{"compound": "KSb(BF4)F3", "space_group": "No. 160", "method": "r2SCAN+rVV10", "magnetic moment per formula unit [μB]": 0.00}
{"compound": "Al2V2O7", "space_group": "No. 15", "method": "r2SCAN+U", "magnetic moment per formula unit [μB]": 2.00}
{"compound": "VMnCo2", "space_group": "No. 123", "method": "DFT (r2SCAN)", "magnetic moment per formula unit [μB]": 3.81}
{"compound": "ikunolite (Bi4S3)", "method": "r2SCAN+D4", "magnetic moment per formula unit [μB]": 0.00}